- orthorhombic CaZn2 (Imma), (101)-oriented surface, terminated by Ca over 2 Zn: DFT-r2SCAN tensile surface stress τ averaged over in-plane directions 0.4 N/m
- rhombohedral Rh3Li2 (R-3m): optPBE-vdW electronic density of states near the Fermi level (within about 0.2 eV) 0.991 states/eV per atom